Calculated properties

Q: What does r2SCAN+rVV10 give for Cs<sub>2</sub>LiNbS<sub>4</sub> (P-1, triclinic)?
A: The calculated energy gap is 2.77 eV.

Q: What does DFT (PBE) give for La<sub>3</sub>Zn<sub>8</sub> (Immm, orthorhombic)?
A: The net magnetic moment μ is 0.00 Bohr magnetons per atom.

Task: estimate the DFT (r2SCAN) result for β-sodium azide (+3% uniaxial strain along [0001]).
Answer: avg. transverse strain ε<sub>T</sub> -1.102 %

Task: estimate the MEAM (force field) result for D019 trititanium aluminide (+2.4% shear strain between [0001] and [1-100]).
Answer: lowest zone-center optical phonon frequency (negative if imaginary) 130.1 cm-1